First-principles data

## VRbSe2 [Fddd, no. 70]
r2SCAN+rVV10 results
separation of the two highest valence bands in the VBM spin channel: 0.00 eV